First-principles data

Task: estimate the HSE06 result for a boron substitutional on silicon neighboring a titanium substitutional on hafnium in hafnium(IV) silicate (HfSiO4) in I4_1/amd.
Answer: transition level ε(0/−1) measured from the VBM 1.16 eV, transition level ε(0/−1) measured down from the CBM 6.08 eV, transition level ε(−1/−2) measured from the VBM 4.33 eV, transition level ε(−1/−2) measured down from the CBM 2.91 eV, transition level ε(−2/−3) measured from the VBM 6.48 eV and transition level ε(−2/−3) measured down from the CBM 0.76 eV

Task: estimate the HSE06 result for an aluminum substitutional on boron neighboring a carbon substitutional on boron in h-boron nitride (remark: some electrons of Al_B–C_B(-2) may be the host's own; the host may rearrange around Al_B–C_B(-2)).
Answer: transition level ε(−1/−2) measured from the VBM 5.46 eV and transition level ε(−1/−2) measured down from the CBM 0.09 eV

Q: What does r²SCAN give for a carbon substitutional on oxygen neighboring a germanium substitutional on indium in bixbyite diindium trioxide in Ia-3 (remark: the host may rearrange around C_O–Ge_In(+5); C_O–Ge_In(+5) may not be converged)?
A: The transition level ε(+5/+3) measured from the VBM is 0.66 eV.

Q: What does r2SCAN+rVV10 with HSE06 band edges give for a silicon-on-selenium antisite defect in Ba2SiSe4 in P2_1/m (site 2e at 0.59 0.25 0.36)?
A: The transition level ε(+2/+1) measured from the VBM is 0.50 eV, the transition level ε(+2/+1) measured down from the CBM is 2.75 eV, the transition level ε(+1/0) measured from the VBM is 1.34 eV, the transition level ε(+1/0) measured down from the CBM is 1.91 eV, the transition level ε(0/−1) measured from the VBM is 1.85 eV and the transition level ε(0/−1) measured down from the CBM is 1.40 eV.

Task: estimate the HSE06 result for a tellurium substitutional on antimony in Ba2AgSb in Fm-3m.
Answer: transition level ε(+1/0) measured from the VBM 0.48 eV and transition level ε(+1/0) measured down from the CBM 0.00 eV

Task: estimate the r2SCAN with HSE06 band edges result for a rhodium substitutional on zirconium in tetragonal zirconium(IV) oxide (remark: further charges may be stable).
Answer: transition level ε(+2/+1) measured from the VBM 1.42 eV, transition level ε(+2/+1) measured down from the CBM 4.29 eV, transition level ε(+1/0) measured from the VBM 1.71 eV, transition level ε(+1/0) measured down from the CBM 3.99 eV, transition level ε(0/−1) measured from the VBM 2.75 eV and transition level ε(0/−1) measured down from the CBM 2.96 eV

Task: estimate the HSE06 result for Tl on Pb's site in Pb2ZrTiO6 in P4mm.
Answer: transition level ε(+1/−1) measured from the VBM 0.85 eV and transition level ε(+1/−1) measured down from the CBM 2.62 eV

Task: estimate the r²SCAN result for interstitial lithium in a-Mg14.29Al28.57O57.14 (mean over sites) (remark: the same calculation in HSE06 failed its lab check; a learned potential made the glass).
Answer: transition level ε(+1/0) measured from the VBM 4.16 eV

Q: What does r2SCAN+rVV10 with HSE06 band edges give for an arsenic-on-selenium antisite defect in Ga5As3Se3 in Pmm2 (site 2h at 0.5 0.35 0.28) (remark: further charges may be stable)?
A: The transition level ε(0/−1) measured from the VBM is 0.39 eV and the transition level ε(0/−1) measured down from the CBM is 1.08 eV.

Task: estimate the HSE06 result for the tellurium vacancy in Be4Te3Se in P-4m2 (site 2f at 0.5 0.5 0.26) (remark: further charges may be stable).
Answer: transition level ε(+2/+1) measured from the VBM 1.33 eV, transition level ε(+2/+1) measured down from the CBM 1.29 eV, transition level ε(+1/0) measured from the VBM 1.41 eV and transition level ε(+1/0) measured down from the CBM 1.21 eV

Q: What does r2SCAN with HSE06 band edges give for a bromine substitutional on sulfur in AgPS in Pnma?
A: The transition level ε(+1/0) measured from the VBM is 0.41 eV, the transition level ε(+1/0) measured down from the CBM is 0.48 eV, the transition level ε(0/−1) measured from the VBM is 0.60 eV and the transition level ε(0/−1) measured down from the CBM is 0.29 eV.

Q: What does r2SCAN+rVV10 with HSE06 band edges give for a tin substitutional on antimony in GeSb4S7 in P2_1/m (site 2e at 0.85 0.25 0.45) (remark: further charges may be stable)?
A: The transition level ε(+1/−1) measured from the VBM is 0.48 eV and the transition level ε(+1/−1) measured down from the CBM is 1.15 eV.

Q: What does r2SCAN with HSE06 band edges give for an erbium substitutional on zinc in Mg2ZnO3 in P-3m1 (remark: 4f levels left out)?
A: The transition level ε(+1/0) measured from the VBM is 4.94 eV and the transition level ε(+1/0) measured down from the CBM is 0.02 eV.

Task: estimate the HSE06 result for a chlorine substitutional on oxygen in ilmenite lithium metaniobate.
Answer: transition level ε(+1/0) measured from the VBM 4.19 eV, transition level ε(+1/0) measured down from the CBM 1.31 eV, transition level ε(0/−1) measured from the VBM 4.28 eV and transition level ε(0/−1) measured down from the CBM 1.22 eV

Q: What does DD-RSH-CAM give for a bromine substitutional on selenium in CsGaSe3 in P2_1/c (site 4e at 0.5 0.67 0.69)?
A: The transition level ε(+1/−1) measured from the VBM is 1.72 eV and the transition level ε(+1/−1) measured down from the CBM is 1.83 eV.

Task: estimate the r2SCAN with HSE06 band edges result for interstitial hydrogen in SrMgZnF6 in P-31c.
Answer: transition level ε(+1/−1) measured from the VBM 5.36 eV and transition level ε(+1/−1) measured down from the CBM 2.50 eV

Task: estimate the HSE06 result for a titanium substitutional on silicon neighboring the carbon vacancy in 4H-carborundum in P6_3mc.
Answer: transition level ε(+2/+1) measured from the VBM 0.87 eV, transition level ε(+2/+1) measured down from the CBM 2.27 eV, transition level ε(+1/0) measured from the VBM 1.34 eV, transition level ε(+1/0) measured down from the CBM 1.80 eV, transition level ε(0/−1) measured from the VBM 1.91 eV and transition level ε(0/−1) measured down from the CBM 1.23 eV

Q: What does HSE06 give for Hf on Si's site in beta-Si3N4 in P63/m?
A: The transition level ε(0/−1) measured from the VBM is 4.73 eV and the transition level ε(0/−1) measured down from the CBM is 1.04 eV.

Q: What does HSE06 give for the bismuth vacancy in Ba4Bi2O in I4mm (site 2a at 0 0 0.53)?
A: The transition level ε(+2/+1) measured from the VBM is 0.63 eV, the transition level ε(+2/+1) measured down from the CBM is 0.44 eV, the transition level ε(+1/0) measured from the VBM is 1.07 eV and the transition level ε(+1/0) measured down from the CBM is 0.00 eV.

Q: What does HSE06 give for a nitrogen substitutional on oxygen in Ba8In8O19 in Cm (site 4b at 0.22 0.11 0.26)?
A: The transition level ε(0/−1) measured from the VBM is 1.34 eV and the transition level ε(0/−1) measured down from the CBM is 1.17 eV.

Q: What does r2SCAN+rVV10 with HSE06 band edges give for the potassium vacancy in KAuSe in Cmcm (remark: further charges may be stable)?
A: The transition level ε(0/−1) measured from the VBM is 0.07 eV and the transition level ε(0/−1) measured down from the CBM is 2.66 eV.

Task: estimate the HSE06 result for Al on Ge's site in Zn2GeSiP4 in I-4.
Answer: transition level ε(0/−1) measured from the VBM 0.04 eV and transition level ε(0/−1) measured down from the CBM 1.85 eV

Task: estimate the DD-RSH-CAM result for interstitial ruthenium in anatase titanium(IV) oxide (remark: further charges may be stable).
Answer: transition level ε(+3/+2) measured from the VBM 2.97 eV, transition level ε(+3/+2) measured down from the CBM 1.67 eV, transition level ε(+2/0) measured from the VBM 4.30 eV and transition level ε(+2/0) measured down from the CBM 0.34 eV

Task: estimate the HSE06 result for interstitial Ga in AuGaS2 in Cc.
Answer: transition level ε(+2/+1) measured from the VBM 0.03 eV, transition level ε(+2/+1) measured down from the CBM 2.11 eV, transition level ε(+1/−1) measured from the VBM 1.56 eV and transition level ε(+1/−1) measured down from the CBM 0.59 eV